SrPdO2 (P4/mmm) by DFT (PBEsol) → volume of the conventional unit cell (Z = 1) 55.12 Å³
alpha-SnO (P4/nmm) by DFT (LDA) → unit cell volume 67.85 Å³, number of atoms in the cell 4
GaCr2VN2 (P-6m2) by DFT (r2SCAN) → cell volume V (6 atoms) 63.12 Å³, volume per atom 10.52 Å³
RbCsAg2Te2 (P-3m1) by DFT (PBEsol) → unit cell volume 208.4 Å³, number of atoms in the cell 6, volume per atom 34.73 Å³
Y2MnCoO6 (P-6m2) by MACE-MPA-0 (machine-learned potential) (remark: not the ground state) → conventional cell volume 129.0 Å³, number of formula units Z 1
garnet Li3La3Te2O12 by hybrid DFT (HSE06) → unit cell volume (160 atoms) 2064 Å³, volume per atom 12.90 Å³
PbZn2HgSe2Te2 (Cm) by DFT (r2SCAN) → volume of the unit cell 478.5 Å³, number of atoms in the cell 16, volume per atom 29.91 Å³
Ta3AlC2 (P63/mmc) by AM05 → unit cell volume (Z = 2) 156.1 Å³
ZnZr6Sn (P-6m2) by DFT (r2SCAN) → unit cell volume (Z = 1) 172.4 Å³
Ca2TiN2 (P-3m1) by r²SCAN+rVV10 → conventional cell volume 77.60 Å³, number of formula units Z 1, volume per atom 15.52 Å³
chalcopyrite AgInS2 (I-42d) by DFT (r2SCAN) → cell volume (16 atoms) 393.4 Å³, volume per atom 24.59 Å³
Al2TeSe (P3m1) by HSE06+D3 → unit-cell volume 454.0 Å³, number of formula units Z 4
GaB3N3As (Pmm2) by r²SCAN+D3(BJ) → unit cell volume 97.85 Å³, number of formula units Z 1
SnSi3 (R3m) by GFN1-xTB (tight binding) → cell volume (hexagonal axes) 289.5 Å³, number of atoms in the cell 12, volume per atom 24.12 Å³
HfZrCo4 (P-3m1) by DFT (r2SCAN) → unit-cell volume (12 atoms) 165.6 Å³, volume per atom 13.80 Å³
TiSBr (Pmmn) by rev-vdW-DF2 → unit cell volume 127.9 Å³, number of formula units Z 2